Calculated properties

HSE run on Cs2AgIrCl6 in Fm-3m, cubic finished: calculated energy band gap = 2.2 eV
HSE06+BSE run on SiC in P3m1, trigonal, uniaxially strained by -1% along [1-100] finished: reflectance at 589 nm = 21.05 %, refractive index at 589 nm = 2.696; vs lab value: unstrained SiC (4H, P63mc): refractive index = 2.64 (at 600 nm)
r²SCAN run on Li6Ge2O7 in P21/c, monoclinic finished: m_e* at 15° from [10−1] = 0.55 m0, electron effective mass along b = 0.56 m0, m_e* at 25° from [101] = 0.60 m0
LMBJ run on Mg3Cd2ZnSe6 in P3m1, trigonal, same cell size and shape as Mg3Cd2ZnS6 finished: calculated lowest direct bandgap = 2.708 eV
r²SCAN run on TaVNi in Imma, orthorhombic finished: density of states at the Fermi level with spin-orbit coupling = 1.14 per eV per atom, cohesive energy including spin-orbit coupling = 5.75 eV atom⁻¹
PBEsol+DMFT run on TiC in P-6m2, hexagonal finished: maximum long-time d-shell magnetic moment in the paramagnetic phase = 0.028 μB, largest instantaneous d-shell magnetic moment = 1.508 μB, quasiparticle mass renormalisation = 1.056
r²SCAN+U run on AlCrO4 in Cmmm, orthorhombic finished: K = 220 GPa
HSE run on YAl7N8 in Cm, monoclinic finished: clamped-ion dielectric permittivity ε(∞) = 4.49, RI = 2.12, optical anisotropy Δn = 0.026, sub-gap reflectivity R = 0.129, α_el = 23.2 Å³ per formula unit
r²SCAN run on Ba4Ca8AlPb3 in Cm, monoclinic finished: density = 3.899 g/cc, average nearest-neighbour interatomic distance = 3.350 Å, a = 10.61 Å, unit-cell parameter b = 17.97 Å, cell parameter along the c axis = 7.281 Å, conventional unit cell angle β = 111.4 °
r²SCAN+rVV10 run on InBO3(10-11)/rhombohedral Ga2O3(01-12) interface finished: ideal work of separation = 1.32 J/m², minimum interfacial distance = 1.95 Å, interfacial dipole = -0.12 eV
r²SCAN run on double perovskite Sr2CaIrO6 finished: bulk modulus B_0 = 125 GPa
r²SCAN run on MnCuSb in F-43m, cubic finished: electronic DOS at the Fermi energy = 0.091 per eV per atom
r²SCAN+rVV10 shifted to the HSE06 gap run on K2NaTlP2 in Ibam, orthorhombic finished: calculated offset of the absorption onset above the band gap = 0.22 eV, absorption threshold for vertical transitions at α = 10 μm⁻¹ = 2.04 eV, direct-transition absorption coefficient α(589 nm) = 15 per μm, ideal solar cell efficiency η (thickness L = 0.5 μm, direct absorption) = 26.7 %
r²SCAN run on Sn2NbS6, sheet finished: frequency of the lowest Γ-point optical mode (negative values denote imaginary frequencies) = -29.56 1/cm
r²SCAN run on GdY2N3 in P-3m1, trigonal finished: distance to the convex hull = 3 meV atom⁻¹, cohesive energy = 6.33 eV atom⁻¹, density = 7.00 g/cc
r²SCAN run on HfZrMoPd in F-43m, cubic finished: Im ε_inter at ħω = 3 eV = 13, Im ε_inter at ħω = 5 eV = 8.7
r²SCAN run on Sr3CdTa2O9 in C2 finished: energy separation between the two highest valence bands = 0.11 eV
r²SCAN run on MoCrB3 in Cmcm, orthorhombic finished: V_zz(Mo) = 5.57 ×10²¹ V/m², (V_xx − V_yy)/V_zz at the Mo site = 0.46, Mo NQCC (absolute value) = 2.97 MHz, maximum molybdenum nuclear quadrupole resonance (NQR) frequency = 0.857 MHz, V_zz(Cr) = 2.44 ×10²¹ V/m², (V_xx − V_yy)/V_zz at the Cr site = 0.58
GGA-PBEsol run on K2MoOBr5 in I4mm finished: mean atomic volume = 29 Å3/atom
HSE run on PtSO4 in C2/c finished: calculated energy band gap = 3.7 eV
r²SCAN run on FePt2Cu in Pmmm, orthorhombic finished: real part of the dielectric constant at a wavelength of 633 nm = -3.2, imaginary part of the relative permittivity at 633 nm = 30
r²SCAN run on MnRh4CuIn2 in P4/mmm, tetragonal finished: V_zz(Cu) = 0.11 ×10²¹ V/m², (V_xx − V_yy)/V_zz at the Cu site = 0.43, Cu NQCC (absolute value) = 0.579 MHz, maximum copper nuclear quadrupole resonance (NQR) frequency = 0.299 MHz
r²SCAN+rVV10 run on GaSb(110)/HfSiO4(100) interface finished: ideal work of separation = 0.69 J/m², minimum interfacial distance = 2.06 Å, interfacial dipole = 0.01 eV
r²SCAN+rVV10 run on orthorhombic CsCaI3 finished: density = 4.11 g/cc, energy above the convex hull of competing phases = 15 meV atom⁻¹, cohesive energy = 3.30 eV atom⁻¹; vs lab value: density = 4.1 g/cm³ (single crystal)
r²SCAN run on TlPu(CO3)2 in C2/c finished: [101]-direction electron mass = 50 m0
r²SCAN run on NiPd4Cu4 in I4/mmm, tetragonal finished: Pd NQCC (absolute value) = 49.8 MHz, maximum palladium nuclear quadrupole resonance (NQR) frequency = 14.0 MHz, V_zz(Cu) = 1.47 ×10²¹ V/m², (V_xx − V_yy)/V_zz at the Cu site = 0.39, Cu NQCC (absolute value) = 7.82 MHz, maximum copper nuclear quadrupole resonance (NQR) frequency = 4.01 MHz
r²SCAN+U run on MgFe4(PO4)4 in P1, triclinic finished: Fe 3d orbital occupancy per atom = 5.9, barycentre of the filled part of the Fe 3d band referenced to the valence band edge E_v = -5.06 eV, P 3p orbital occupancy per atom = 1.0, barycentre of the filled part of the P 3p band referenced to the valence band edge E_v = -6.58 eV, O 2p orbital occupancy per atom = 5.1, barycentre of the filled part of the O 2p band referenced to the valence band edge E_v = -4.44 eV
r²SCAN+rVV10 run on Si20.7Al8.1Zr8.1O49.1N13.9 glass (remark: a learned potential made the glass) finished: harmonic c_V at 100 K = 0.205 J g⁻¹ K⁻¹, harmonic c_V at 150 K = 0.338 J g⁻¹ K⁻¹, harmonic c_V at 200 K = 0.451 J g⁻¹ K⁻¹, harmonic c_V at 250 K = 0.545 J g⁻¹ K⁻¹, harmonic c_V at 300 K = 0.621 J g⁻¹ K⁻¹, harmonic c_V at 400 K = 0.731 J g⁻¹ K⁻¹
r²SCAN+rVV10 run on CaGa2 in P63/mmc, (20-23) surface finished: specific surface energy = 1.2 J/m²
r²SCAN run on MgAgAl in Amm2, orthorhombic finished: formation energy per atom = -0.1 eV atom⁻¹
r²SCAN run on YPd5In2 in I4/mmm finished: Im ε_inter at ħω = 0.5 eV = 44, Im ε_inter at ħω = 0.75 eV = 39, Im ε_inter at ħω = 1 eV = 30, Im ε_inter at ħω = 1.25 eV = 27, Im ε_inter at ħω = 1.5 eV = 19, Im ε_inter at ħω = 2 eV = 20
r²SCAN+rVV10 with HSE06 band edges run on TeO2(101) deposited on CdO(100) finished: valence band discontinuity ΔE_v (positive if higher in TeO2) = -0.80 eV, conduction band discontinuity ΔE_c (positive if higher in TeO2) = 2.44 eV